Simulation summary

MACE-MPA-0 (machine-learned potential) gives Pb2BiTaO6 [P4/mmm] (at 4 GPa) a volume of 15 A^3/atom.
r2SCAN+rVV10 gives Tl(0001) on MoB2(10−14) (rhombohedral MoB2 structure) an interfacial cleavage energy of 1.57 J/m2, a work of adhesion (limited to the metal's work of cohesion) of 0.94 J/m2, a Young contact angle θ_Y of 0 ° and a separation between the metal and substrate slabs of 2.38 Å.
r2SCAN+SOC predicts that ordered In0.5Al0.5O [R-3m] (remark: The undoped crystal's own electrons and holes change the coefficient by 10 μV/K or more up to 10¹⁸ per cm³ at 300 K, up to 10¹⁹ at 600 K and up to 10¹⁹ at 900 K, and the second set's often at heavier doping and lower temperature too. Those values hang on the gap, and on giving electrons and holes the same relaxation time. r2SCAN usually makes a gap too narrow. HSE06 gives these bands a gap of 0.38 eV) has a thermoelectric power of the undoped crystal parallel to the a axis at room temperature of 347 μV/K, a thermoelectric power of the undoped crystal parallel to the a axis at 600 K of 168 μV/K, a thermoelectric power of the undoped crystal parallel to the a axis at 900 K of 100 μV/K, a Seebeck coefficient S_c of the undoped material at room temperature of -577 μV/K, a Seebeck coefficient S_c of the undoped material at 600 K of -421 μV/K and a Seebeck coefficient S_c of the undoped material at 900 K of -366 μV/K.
DFT (r2SCAN) predicts that GaNiLa3S7 [P6_3] (temp. 300 K) has a κ_lat (a axis) of 1.5 W m⁻¹ K⁻¹, a κ_lat (b axis) of 1.5 W m⁻¹ K⁻¹ and a lattice part of the thermal conductivity along c of 2.4 W m⁻¹ K⁻¹.
r2SCAN+U+rVV10 predicts that IrFeCl6 [P-31c] has a Curie-Weiss temperature θ_CW of -21 K.
hybrid DFT (HSE06) predicts that HgAg2SiSe4 [Pmn2_1] has a heat of formation of -0.4 eV per atom.
hybrid DFT (HSE06) predicts that Pt substituting for Sn in D019 Ti3Sn [P63/mmc] (8.33% Pt) (remark: doubtful: the average over energy may be far from the value at the Fermi level itself, and can even change the other way) has a DOS near E_F (about ±0.4 eV) of 0.716 states/eV per atom.
DFT (r2SCAN) predicts that OsRuCa2O6 [P2_1/m] has a ruthenium electric field gradient (V_zz) of 2.62 ×10²¹ V/m², an abs(C_Q) for Ru of 29.1 MHz and a max. NQR freq. (Ru) of 8.46 MHz.
hybrid DFT (HSE06) predicts that Zn2AgAu2La [P-3m1] (remark: doubtful: it includes the strain energy of another functional's geometry) has a heat of formation of -0.5 eV per atom.
DFT (r2SCAN) predicts that Ga2ZnCa4 [R-3m] has a N(E_F) of 0.75 per eV per atom.
r2SCAN+U gives VCrMg14O16 [Pmmm] a bandgap pressure coefficient α_P of -9.7 meV/GPa, a theoretical band-gap deformation potential dE_g/d ln V of 1.62 eV, a logarithmic derivative of the magnetic moment with respect to volume of 0.16 and a bulk modulus of 167 GPa.
hybrid DFT (HSE06) predicts that Ac2AsH2Cl [P-3m1] has a theoretical lowest direct bandgap of 2.10 eV, a theoretical E_gap with SO coupling of 2.04 eV and a theoretical spin-orbit-corrected direct band-gap energy of 2.04 eV.